First-principles data

- Sr-Mg-Zn compound Sr8Mg2Zn in C2/m: r2SCAN calculated Eg 0.00 eV
- ordered SnS0.375Se0.125Te0.5 in R-3m: r2SCAN calculated Eg 0.00 eV
- CsBrF2 in Pnnm, at 4 GPa: DD-r2SCANH calculated Eg 7.21 eV
- ZrPtSe3Te in P3m1, in the unit cell of HfZrSe3Te: HSE06 calculated Eg 0.00 eV
- TiSn9O20 (titanium tin oxide) in C2/m: HSE06 calculated Eg 3.25 eV
- C6H8N2O2 in P21/c, pressure: 8 GPa: HSE06+D3(BJ) calculated Eg 2.86 eV
- Hf2Zr2O in P4/mmm: LAK calculated Eg 0.00 eV
- Sc3Sb2Te, thin film exposing the (010) face, film thickness ~12 Å, {110}-oriented with respect to the parent cubic axes, As in place of the outermost Sb: PBEsol calculated Eg 0.00 eV
- ZnCaSiGeN4 in I-4, under biaxial strain of +1% in the (001) plane: r2SCAN calculated Eg 2.65 eV
- MgCu2SiSe2S2 in Pmn21: HSE06+D3 calculated Eg 2.62 eV
- PrKSiS4 in P21: GW (G₀W₀@HSE06) (remark: 4f levels left out) calculated Eg 4.78 eV
- Ag3SbS2Se2 in C2: TPSSh calculated Eg 0.66 eV